Calculated properties

Pb4ZnS5 (space group I-4m2) by PBEsol+U -> calculated smallest direct gap 0.598 eV
Pb$_2$MgSnSe$_4$ (space group P2/m) by HSE06 -> calculated smallest direct gap 0.218 eV
Sc$_2$Se$_2$Te (space group Immm) by r2SCAN -> calculated smallest direct gap 1.546 eV
RbSiH2 (space group C2), -1% biaxial strain in the (100) plane by r2SCAN -> calculated smallest direct gap 2.607 eV